H₃KMgN₂ (Pnma, orthorhombic); r2SCAN shifted to the HSE06 gap; long-wavelength index of refraction: 1.67; electronic part of the relative permittivity (εel): 2.80; refractive index n (λ = 589 nm): 1.71; birefringence Δn at long wavelengths: 0.024; birefringence Δn at 589 nm: 0.033; Abbe no.: 23
Bi₂O₂Sr₂Te₃ (C2/m, monoclinic); r2SCAN+rVV10 shifted to the HSE06 gap; long-wavelength index of refraction: 3.49; electronic part of the relative permittivity (εel): 12.2; refractive index n (λ = 589 nm): 5.24; birefringence Δn at long wavelengths: 1.363; birefringence Δn at 589 nm: 3.416; energy at which direct absorption first reaches 1 per micrometre: 1.74 eV
CdNaS₃Sb (C2/c, monoclinic); r2SCAN shifted to the HSE06 gap; long-wavelength index of refraction: 2.56; electronic part of the relative permittivity (εel): 6.55; refractive index n (λ = 589 nm): 2.80; birefringence Δn at long wavelengths: 0.110; birefringence Δn at 589 nm: 0.145; energy at which direct absorption first reaches 1 per micrometre: 2.68 eV
Br₄HRu (C2/c, monoclinic); r2SCAN+rVV10 shifted to the HSE06 gap; long-wavelength index of refraction: 2.20; electronic part of the relative permittivity (εel): 4.84; birefringence Δn at long wavelengths: 0.183; birefringence Δn at 589 nm: 0.766; energy at which direct absorption first reaches 1 per micrometre: 1.88 eV
YCu3S3 (R-3); r2SCAN shifted to the HSE06 gap; long-wavelength index of refraction: 2.81; electronic part of the relative permittivity (εel): 7.91; refractive index n (λ = 589 nm): 3.13; birefringence Δn at long wavelengths: 0.139; birefringence Δn at 589 nm: 0.237; energy at which direct absorption first reaches 1 per micrometre: 2.69 eV
OS₄Sr₅ (I4, tetragonal); r2SCAN+rVV10 shifted to the HSE06 gap; long-wavelength index of refraction: 2.05; electronic part of the relative permittivity (εel): 4.19; refractive index n (λ = 589 nm): 2.12; birefringence Δn at long wavelengths: 0.004; birefringence Δn at 589 nm: 0.005; Abbe no.: 20
half-Heusler PtSnTh; r2SCAN shifted to the HSE06 gap; long-wavelength index of refraction: 4.39; electronic part of the relative permittivity (εel): 19.3; refractive index n (λ = 589 nm): 4.91; energy at which direct absorption first reaches 1 per micrometre: 1.33 eV; calculated optical absorption onset relative to Eg: 0.27 eV; energy at which direct absorption first reaches 10 per micrometre: 1.56 eV
Ag₂Cr₂S₆Sb (C2/m, monoclinic); r2SCAN shifted to the HSE06 gap; long-wavelength index of refraction: 2.89; electronic part of the relative permittivity (εel): 8.38; refractive index n (λ = 589 nm): 3.80; birefringence Δn at long wavelengths: 0.228; birefringence Δn at 589 nm: 1.417; energy at which direct absorption first reaches 1 per micrometre: 1.05 eV
LiYI4 (P2/m); r2SCAN shifted to the HSE06 gap + spin-orbit coupling; long-wavelength index of refraction: 2.06; electronic part of the relative permittivity (εel): 4.26; refractive index n (λ = 589 nm): 2.15; birefringence Δn at long wavelengths: 0.072; birefringence Δn at 589 nm: 0.092; energy at which direct absorption first reaches 1 per micrometre: 3.75 eV
RbCuCrF6 (C2); r2SCAN+U shifted to the HSE06 gap; long-wavelength index of refraction: 1.48; electronic part of the relative permittivity (εel): 2.18; refractive index n (λ = 589 nm): 1.49; birefringence Δn at long wavelengths: 0.051; birefringence Δn at 589 nm: 0.057; Abbe no.: 59
AsFrH₂O₄ (Fdd2, orthorhombic); r2SCAN shifted to the HSE06 gap; long-wavelength index of refraction: 1.59; electronic part of the relative permittivity (εel): 2.54; refractive index n (λ = 589 nm): 1.61; birefringence Δn at long wavelengths: 0.046; birefringence Δn at 589 nm: 0.047; Abbe no.: 59
SrCa2Cl6 (P-31m); r2SCAN+rVV10 shifted to the HSE06 gap; long-wavelength index of refraction: 1.66; electronic part of the relative permittivity (εel): 2.74; refractive index n (λ = 589 nm): 1.68; birefringence Δn at long wavelengths: 0.018; birefringence Δn at 589 nm: 0.019; Abbe no.: 46
LiO₄RbRu (P6₃, hexagonal); r2SCAN shifted to the HSE06 gap; long-wavelength index of refraction: 1.86; electronic part of the relative permittivity (εel): 3.46; refractive index n (λ = 589 nm): 1.95; birefringence Δn at long wavelengths: 0.007; birefringence Δn at 589 nm: 0.043; energy at which direct absorption first reaches 1 per micrometre: 2.69 eV
zircon-type yttrium arsenate; r2SCAN shifted to the HSE06 gap; long-wavelength index of refraction: 1.79; electronic part of the relative permittivity (εel): 3.20; refractive index n (λ = 589 nm): 1.81; birefringence Δn at long wavelengths: 0.091; birefringence Δn at 589 nm: 0.094; Abbe no.: 57
BaS₄Ti (C2/c, monoclinic); r2SCAN+rVV10 shifted to the HSE06 gap; long-wavelength index of refraction: 2.41; electronic part of the relative permittivity (εel): 5.80; refractive index n (λ = 589 nm): 2.67; birefringence Δn at long wavelengths: 0.259; birefringence Δn at 589 nm: 0.361; energy at which direct absorption first reaches 1 per micrometre: 2.44 eV
Li3MnF5 (P-1); r2SCAN+U shifted to the HSE06 gap; long-wavelength index of refraction: 1.42; electronic part of the relative permittivity (εel): 2.03; refractive index n (λ = 589 nm): 1.43; birefringence Δn at long wavelengths: 0.007; birefringence Δn at 589 nm: 0.007; Abbe no.: 90
CdF₈Na₂Rh (Cmmm, orthorhombic); r2SCAN shifted to the HSE06 gap; long-wavelength index of refraction: 1.56; electronic part of the relative permittivity (εel): 2.43; refractive index n (λ = 589 nm): 1.59; birefringence Δn at long wavelengths: 0.076; birefringence Δn at 589 nm: 0.089; energy at which direct absorption first reaches 1 per micrometre: 2.65 eV
Cs₂I₅PaSe (I4mm, tetragonal); r2SCAN+rVV10 shifted to the HSE06 gap; long-wavelength index of refraction: 2.05; electronic part of the relative permittivity (εel): 4.21; refractive index n (λ = 589 nm): 2.17; birefringence Δn at long wavelengths: 0.063; birefringence Δn at 589 nm: 0.076; energy at which direct absorption first reaches 1 per micrometre: 2.84 eV
Ca₃Cu₂I₂O₄ (I4/mmm, tetragonal); r2SCAN+rVV10 shifted to the HSE06 gap; long-wavelength index of refraction: 2.29; electronic part of the relative permittivity (εel): 5.27; refractive index n (λ = 589 nm): 2.62; birefringence Δn at long wavelengths: 0.384; birefringence Δn at 589 nm: 0.727; energy at which direct absorption first reaches 1 per micrometre: 2.60 eV
GeS₄Tl₂U (P2/m, monoclinic); r2SCAN+rVV10 shifted to the HSE06 gap; long-wavelength index of refraction: 2.91; electronic part of the relative permittivity (εel): 8.45; refractive index n (λ = 589 nm): 3.26; birefringence Δn at long wavelengths: 0.110; birefringence Δn at 589 nm: 0.304; energy at which direct absorption first reaches 1 per micrometre: 2.26 eV
K₅Sb₃Sn (P2₁/c, monoclinic); r2SCAN+rVV10 shifted to the HSE06 gap; long-wavelength index of refraction: 2.78; electronic part of the relative permittivity (εel): 7.73; refractive index n (λ = 589 nm): 2.88; birefringence Δn at long wavelengths: 0.101; birefringence Δn at 589 nm: 0.746; energy at which direct absorption first reaches 1 per micrometre: 1.27 eV
AuI₄Li (P2₁/c, monoclinic); r2SCAN+rVV10 shifted to the HSE06 gap; long-wavelength index of refraction: 2.84; electronic part of the relative permittivity (εel): 8.07; refractive index n (λ = 589 nm): 3.31; birefringence Δn at long wavelengths: 0.478; birefringence Δn at 589 nm: 1.800; energy at which direct absorption first reaches 1 per micrometre: 1.35 eV
Ba₂LaNbO₆ (Fm3̄m, cubic); r2SCAN shifted to the HSE06 gap; long-wavelength index of refraction: 2.05; electronic part of the relative permittivity (εel): 4.20; refractive index n (λ = 589 nm): 2.10; Abbe no.: 30; energy at which direct absorption first reaches 1 per micrometre: 4.67 eV; calculated optical absorption onset relative to Eg: 0.14 eV
K₂S₃Ti (C2/c, monoclinic); r2SCAN+rVV10 shifted to the HSE06 gap; long-wavelength index of refraction: 2.25; electronic part of the relative permittivity (εel): 5.08; refractive index n (λ = 589 nm): 2.75; birefringence Δn at long wavelengths: 0.305; birefringence Δn at 589 nm: 1.181; energy at which direct absorption first reaches 1 per micrometre: 2.13 eV